Calculated properties

Within DFT-r2SCAN, CeIn4Ni (Cmcm, No. 63) is found to have a largest spin moment within a sphere of 1.04 μB.
BaCrCu2S4 (I222, No. 23) was studied in DFT-r2SCAN, where its largest spin moment within a sphere equals 1.96 μB.